r2SCAN run on Ba3BiPd2O9 (C2/c, monoclinic) finished: electrons per atom (filled shells, Pd 4d) = 7.9, band centre from the Fermi level (filled shells, Pd 4d) = -4.01 eV, electrons per atom (filled shells, O 2p) = 5.1, band centre from the Fermi level (filled shells, O 2p) = -2.91 eV
r2SCAN run on La2Ir4Ge3As (P-4m2) finished: electrons per atom (filled shells, As 4p) = 3.4, band centre from the Fermi level (filled shells, As 4p) = -4.61 eV
r2SCAN run on Ho2Pt (Pnma) finished: electrons per atom (filled shells, Ho 5d) = 2.1, band centre from the Fermi level (filled shells, Ho 5d) = -2.10 eV, electrons per atom (filled shells, Pt 5d) = 8.9, band centre from the Fermi level (filled shells, Pt 5d) = -3.71 eV
r2SCAN run on Yb3AuO6 (P-1, triclinic) finished: electrons per atom (filled shells, Yb 5d) = 1.2, band centre from the valence band top (filled shells, Yb 5d) = -3.31 eV, electrons per atom (filled shells, Yb 4f) = 13.1, band centre from the valence band top (filled shells, Yb 4f) = -1.57 eV, electrons per atom (filled shells, Au 5d) = 8.8, band centre from the valence band top (filled shells, Au 5d) = -4.37 eV